Simulation summary

With HSE06, we obtain for K2SrMgSb2 (space group Pmc21) a calculated least direct gap of 1.30 eV.

With PBEsol, we obtain for the (100) surface plane of orthorhombic Ge1 Pt1 S1 (space group Pca2_1) (film 5.9 angstroms in thickness) a surface energy of 0.77 J/m².

Calculations on Ta_i in gallium arsenide (GaAs) with DD-RSH-CAM yield a transition level above valence band (+2/+1) of 1.02 eV, a transition level below conduction band (+2/+1) of 0.51 eV, a transition level above valence band (+1/0) of 1.38 eV and a transition level below conduction band (+1/0) of 0.15 eV.

With HSE06, we obtain for the (100) surface plane of tetragonal scandium nickel borocarbide (ScNi2B2C) (space group I4/mmm) (film 8.4 angstroms in thickness) a density of states within about 0.2 eV of the Fermi level of 0.462 states/eV per atom.